1. tetragonal NbSnPb2O6 in #123: LDA volume of the conventional unit cell (Z = 1) 130.1 Å³
2. orthorhombic CdZnAs4 in #22: PBEsol volume of the conventional unit cell 542.7 Å³, number of formula units Z 4
3. trigonal Rb2KCsTe2 in #164: PBEsol+D3(BJ) volume of the conventional unit cell 227.4 Å³, number of formula units Z 1, volume per atom 37.90 Å³
4. monoclinic Sr2TeO5 in #12: PBE volume of the conventional unit cell (32 atoms) 457.6 Å³
5. tetragonal NH4AgBr3 in #115: r2SCAN volume of the conventional unit cell 153.5 Å³, number of atoms in the cell 9
6. tetragonal Ir6Ti4LaCa in #139: PET-MAD-S 1.6 (machine-learned potential) volume of the conventional unit cell (24 atoms) 409.7 Å³
7. Ag in P6/mmm: EAM (force field) volume of the conventional unit cell 53.16 Å³, number of atoms in the cell 3
8. orthorhombic SnAl2GaCoSc3Ge in #46: HSE06 volume of the conventional unit cell (Z = 4) 639.6 Å³
9. Y-123 (yttrium barium cuprate): vdW-DF-cx volume of the conventional unit cell (13 atoms) 169.8 Å³, volume per atom 13.06 Å³
10. monoclinic W2MnLiO8 in #15: r2SCAN+U volume of the conventional unit cell 518.4 Å³, number of atoms in the cell 48, volume per atom 10.80 Å³
11. cubic AgLi7O4 in #215: MACE-MPA-0 (machine-learned potential) volume of the conventional unit cell (Z = 1) 116.2 Å³
12. ScHfNbO6 in P-31c: SevenNet-0 (machine-learned potential) volume of the conventional unit cell 222.4 Å³, number of atoms in the cell 18
13. trigonal MnTl2F6 in #164: PBEsol volume of the conventional unit cell 139.7 Å³, number of atoms in the cell 9, volume per atom 15.52 Å³
14. monoclinic In2Na2GeS6 in #9: LAK volume of the conventional unit cell (44 atoms) 1140 Å³
15. chalcopyrite zinc tin diarsenide in #122: r2SCAN volume of the conventional unit cell 403.1 Å³, number of formula units Z 4, volume per atom 25.20 Å³
16. hexagonal ordered Hf0.5Zr0.5 in #187: PET-OMat-S (machine-learned potential) volume of the conventional unit cell (2 atoms) 45.80 Å³